When Pd3Fe (Pm-3m) is measured, the saturation moment per atom is 1 μB (Cu3Au type, approximate value). When L12 Pd3Fe is calculated with r2SCAN meta-GGA, the net spin moment is 1.11 Bohr magnetons per atom.

We ran r2SCAN+rVV10 on triclinic AmSe2At2 (space group P-1) and found that its net spin moment is 0.00 Bohr magnetons per atom.

We ran r2SCAN meta-GGA on rhombohedral W2TaB6 (space group R-3m) and found that its net spin moment is 0.00 Bohr magnetons per atom.

We ran r2SCAN+rVV10 on monoclinic V2SiSe5 (space group C2/m) (remark: the magnetic order is undecided) and found that its net spin moment is 0.50 Bohr magnetons per atom.

When Pb4Zr3TeO13 (space group R3m) is calculated with r2SCAN+rVV10, the net spin moment is 0.00 Bohr magnetons per atom.

When orthorhombic IrRhCr2 (space group Cmmm) is calculated with r2SCAN meta-GGA, the net spin moment is 0.00 Bohr magnetons per atom.

We ran r2SCAN meta-GGA on cubic Ag32VSc31 (space group Im-3m) and found that its net spin moment is 0.05 Bohr magnetons per atom.

We ran BEEF-vdW on rock-salt NbC and found that its net spin moment is 0.00 Bohr magnetons per atom.

We ran r2SCAN+U+rVV10 on Cu2(NO3)4·5H2O (space group C2/c) and found that its net spin moment is 0.00 Bohr magnetons per atom.

We ran r2SCAN+U on NiCr2GeO6 (space group R3) and found that its net spin moment is 0.40 Bohr magnetons per atom.

We ran r2SCAN+rVV10 on BaCaSb (space group P4/nmm) and found that its net spin moment is 0.33 Bohr magnetons per atom.

We ran r2SCAN+rVV10 on ScAlRhTa3O6F12 (space group P-1) and found that its net spin moment is 0.00 Bohr magnetons per atom.